Computed values

Within a calculation of effective masses (r²SCAN on HSE06's structure, without spin-orbit coupling), K3Ta(O2)4 (I-42m) is found to have a splitting between the spin-up and spin-down conduction band minima of 0.00 eV, an energy separation to the next conduction band at the CBM of 0.08 eV, a minimum splitting between the top two valence bands near the VBM of 0.09 eV, a hole effective mass in the lightest direction of 4.08 m0, an effective hole mass mh* along the direction of largest mass of 36.64 m0 and an energy separation between the VBM and the opposite-spin valence band edge of 0.00 eV.